Calculated properties

| Compound | Space group | Functional | Result |
|---|---|---|---|
| Pt₂La₅N₂ | Ima2 | r2SCAN+rVV10 | lanthanum 5d occupation number per atom 1.8; centre of gravity of the occupied La 5d states with respect to the Fermi energy -2.42 eV; lanthanum 4f occupation number per atom 0.2; centre of gravity of the occupied La 4f states with respect to the Fermi energy -2.38 eV; platinum 5d occupation number per atom 8.9; centre of gravity of the occupied Pt 5d states with respect to the Fermi energy -3.30 eV |
| Ba2PdAu3Zn4 | P-4m2 | DFT (r2SCAN) | zinc 3d occupation number per atom 10; centre of gravity of the occupied Zn 3d states with respect to the Fermi energy -7.49 eV |
| BaPd2SnBi | P21/m | r2SCAN+rVV10 | tin 5p occupation number per atom 2.9; centre of gravity of the occupied Sn 5p states with respect to the Fermi energy -2.68 eV; bismuth 6s occupation number per atom 1.8; centre of gravity of the occupied Bi 6s states with respect to the Fermi energy -11.03 eV; bismuth 6p occupation number per atom 3.5; centre of gravity of the occupied Bi 6p states with respect to the Fermi energy -2.93 eV |
| Cs2NaCo(CN)6 | P21/c | DFT (r2SCAN) | cesium 5p occupation number per atom 6.0; cesium 5p band centre (filled states only, valence band top at zero) -6.09 eV; cobalt 3d occupation number per atom 7.6; cobalt 3d band centre (filled states only, valence band top at zero) -1.53 eV; carbon 2p occupation number per atom 2.5; carbon 2p band centre (filled states only, valence band top at zero) -2.72 eV |
| AlRhZr | P6̄2m | DFT (r2SCAN) | zirconium 4d occupation number per atom 2.9; centre of gravity of the occupied Zr 4d states with respect to the Fermi energy -2.45 eV; rhodium 4d occupation number per atom 8.4; centre of gravity of the occupied Rh 4d states with respect to the Fermi energy -3.06 eV; aluminum 3p occupation number per atom 2.2; centre of gravity of the occupied Al 3p states with respect to the Fermi energy -2.92 eV |
| C₁₅H₁₃N₃O₂ | Pc | r2SCAN+rVV10 | nitrogen 2p occupation number per atom 2.7; nitrogen 2p band centre (filled states only, valence band top at zero) -6.16 eV |
| LuAuSn | F-43m | DFT (r2SCAN) | lutetium 5d occupation number per atom 2.2; lutetium 5d band centre (filled states only, valence band top at zero) -3.23 eV; lutetium 4f occupation number per atom 14; lutetium 4f band centre (filled states only, valence band top at zero) -5.56 eV; gold 5d occupation number per atom 9.5; gold 5d band centre (filled states only, valence band top at zero) -5.86 eV |
| UK₂I₂Cl₄ | C2/m | r2SCAN+U | potassium 3p occupation number per atom 6.0; potassium 3p band centre (filled states only, valence band top at zero) -12.99 eV; uranium 6d occupation number per atom 2.3; uranium 5f occupation number per atom 2.8; uranium 5f band centre (filled states only, valence band top at zero) -0.93 eV; iodine 5p occupation number per atom 5.4 |
| AmBaKO₄ | I4mm | DFT (r2SCAN) | americium 5f occupation number per atom 5.8; americium 5f band centre (filled states only, valence band top at zero) -1.32 eV; oxygen 2p occupation number per atom 4.8; oxygen 2p band centre (filled states only, valence band top at zero) -2.39 eV |
| Bi₄Pt₃Ce₃ | I4̄3d | r2SCAN+rVV10 | bismuth 6s occupation number per atom 1.7; centre of gravity of the occupied Bi 6s states with respect to the Fermi energy -11.01 eV; bismuth 6p occupation number per atom 3.3; centre of gravity of the occupied Bi 6p states with respect to the Fermi energy -2.65 eV |
| Pu₃ScRb₄S₈ | R3̄m | r2SCAN+rVV10 | rubidium 4p occupation number per atom 6.0; rubidium 4p band centre (filled states only, valence band top at zero) -11.75 eV; scandium 3d occupation number per atom 1.5; plutonium 6d occupation number per atom 2.0; plutonium 5f occupation number per atom 5.3; plutonium 5f band centre (filled states only, valence band top at zero) -0.78 eV |
| In₃ZrSc₅ | P6₃/mcm | DFT (r2SCAN) | indium 5p occupation number per atom 2.8; centre of gravity of the occupied In 5p states with respect to the Fermi energy -1.93 eV |
| Sc4PdPt2Ag | R-3m | DFT (r2SCAN) | scandium 3d occupation number per atom 1.8; centre of gravity of the occupied Sc 3d states with respect to the Fermi energy -2.59 eV; palladium 4d occupation number per atom 9.3; centre of gravity of the occupied Pd 4d states with respect to the Fermi energy -3.67 eV; platinum 5d occupation number per atom 9.0; centre of gravity of the occupied Pt 5d states with respect to the Fermi energy -3.81 eV |
| MnNbRhSe4 | Cm | DFT (r2SCAN) | selenium 4p occupation number per atom 4.5; centre of gravity of the occupied Se 4p states with respect to the Fermi energy -3.75 eV |
| Zr₃HfBN₃ | Pm3̄m | DFT (r2SCAN) | nitrogen 2p occupation number per atom 4.1; centre of gravity of the occupied N 2p states with respect to the Fermi energy -5.01 eV |
| Th₂TlCs₃Te₆ | C2/m | r2SCAN+rVV10 | thorium 5f occupation number per atom 0.6; thorium 5f band centre (filled states only, valence band top at zero) -1.32 eV; tellurium 5s occupation number per atom 1.7; tellurium 5s band centre (filled states only, valence band top at zero) -10.33 eV; tellurium 5p occupation number per atom 4.7; tellurium 5p band centre (filled states only, valence band top at zero) -1.79 eV |
| Fe₃Cr₂VP₆O₂₄ | P1 | r2SCAN+U | iron 3d occupation number per atom 5.6; iron 3d band centre (filled states only, valence band top at zero) -7.11 eV; chromium 3d occupation number per atom 4.0; chromium 3d band centre (filled states only, valence band top at zero) -4.01 eV; vanadium 3d occupation number per atom 3.1; vanadium 3d band centre (filled states only, valence band top at zero) -2.38 eV |
| RhCo₅Zr₆ | Cmmm | DFT (r2SCAN) | zirconium 4d occupation number per atom 3.1; centre of gravity of the occupied Zr 4d states with respect to the Fermi energy -2.46 eV; cobalt 3d occupation number per atom 7.7; centre of gravity of the occupied Co 3d states with respect to the Fermi energy -2.48 eV; rhodium 4d occupation number per atom 8.2; centre of gravity of the occupied Rh 4d states with respect to the Fermi energy -3.40 eV |
| GaAu₆Sb₂ | C2/m | DFT (r2SCAN) | gold 5d occupation number per atom 9.7; centre of gravity of the occupied Au 5d states with respect to the Fermi energy -4.60 eV; gallium 4s occupation number per atom 1.5; centre of gravity of the occupied Ga 4s states with respect to the Fermi energy -6.06 eV; gallium 4p occupation number per atom 2.0; centre of gravity of the occupied Ga 4p states with respect to the Fermi energy -4.29 eV |
| Fe₂Te₃O₉ | Pnma | r2SCAN+U | iron 3d occupation number per atom 5.6; iron 3d band centre (filled states only, valence band top at zero) -5.83 eV; tellurium 5s occupation number per atom 1.4; tellurium 5s band centre (filled states only, valence band top at zero) -8.04 eV; tellurium 5p occupation number per atom 1.9; tellurium 5p band centre (filled states only, valence band top at zero) -4.27 eV |
| WInNaF₆ | P3̄1c | r2SCAN+U | indium 5s occupation number per atom 1.9; indium 5s band centre (filled states only, valence band top at zero) -1.78 eV; indium 5p occupation number per atom 0.3; indium 5p band centre (filled states only, valence band top at zero) -5.58 eV; tungsten 5d occupation number per atom 3.3; tungsten 5d band centre (filled states only, valence band top at zero) -4.30 eV |
| Zr₂CoS₄ | Cm | DFT (r2SCAN) | cobalt 3d occupation number per atom 7.8; cobalt 3d band centre (filled states only, valence band top at zero) -2.09 eV; zirconium 4d occupation number per atom 2.8; sulfur 3p occupation number per atom 4.6; sulfur 3p band centre (filled states only, valence band top at zero) -4.15 eV |
| NpI3Cl | Cmcm | r2SCAN+rVV10 | neptunium 6d occupation number per atom 2.2; neptunium 5f occupation number per atom 4.0; neptunium 5f band centre (filled states only, valence band top at zero) -0.91 eV; iodine 5p occupation number per atom 5.1; iodine 5p band centre (filled states only, valence band top at zero) -1.55 eV; chlorine 3p occupation number per atom 5.2 |
| AlIn₂Sr₂ | C2/m | DFT (r2SCAN) | indium 5s occupation number per atom 1.3; centre of gravity of the occupied In 5s states with respect to the Fermi energy -5.38 eV; indium 5p occupation number per atom 2.7; centre of gravity of the occupied In 5p states with respect to the Fermi energy -1.69 eV; aluminum 3p occupation number per atom 2.5; centre of gravity of the occupied Al 3p states with respect to the Fermi energy -2.33 eV |